Calculated properties

V2ThCaO8 [#15] by Boltzmann equation in r²SCAN+U => κL,max/κL,min at 300 K from the r²SCAN+U phonon BTE 1.29, r2SCAN+U BTE phonon thermal conductivity κph in the direction of poorest heat conduction at 300 K 3.18 W/mK, mean relative phonon linewidth at 300 K (r2SCAN+U) 2.3 %, average lattice thermal conductivity at 300 K (r2SCAN+U) 3.55 W/mK